Compound	Space group	System	Theory	Calculated electronic band gap [eV]
hexagonal K3Mo2Cl9	No. 176	-	HSE06	3.60
triclinic HfSiGe2O8	No. 2	ordered P-1 structure with 67% unlike-atom pairs	r2SCAN	3.18
lawsonite (CaAl2Si2O7(OH)2·H2O)	No. 62	-	HSE06	7.11
triclinic Na2AgCuF8	No. 2	-	HSE06	3.50